Computed values

formula; symmetry; theory; result
K2Zn3N2Te; P6/mmm, #191; DFT-LDA; "conventional cell volume 189.6 Å³; number of formula units Z 1"
chalcopyrite ZnSnP2; I-42d; r2SCAN meta-GGA; "unit cell volume (16 atoms) 361.4 Å³; volume per atom 22.59 Å³"
NaLiLa2Hf4O12; P1; MACE-MPA-0 (machine-learned potential); "unit-cell volume 265.5 Å³; number of atoms in the cell 20; volume per atom 13.27 Å³"
TiMoN2 (titanium molybdenum nitride); P-3m1, #164; DFT-LDA; unit-cell volume (4 atoms) 37.91 Å³